Calculated properties

r²SCAN run on Ba2ScO3Cl [P4/nmm] finished: absolute value of eQV_zz/h at the chlorine nucleus = 2.84 MHz, highest ν_NQR(Cl) = 1.42 MHz
r²SCAN run on Ba5(O2)(PO4)3 [P63/m] finished: NN O–O separation = 1.32 Å, NN P–O separation = 1.55 Å, NN Ba–O separation = 2.64 Å
r²SCAN run on Ti2CuZn5 [I4/mmm] finished: log-log slope of magnetic moment versus volume = 0.80, B = 116 GPa
r²SCAN run on NaPr2OsO6 [P2_1/c], 300 K finished: median free path ℓ of the phonons that carry heat = 40 nm, median vg of heat-carrying phonons = 2.7 km/s, median relaxation time τ of the heat carriers = 14 ps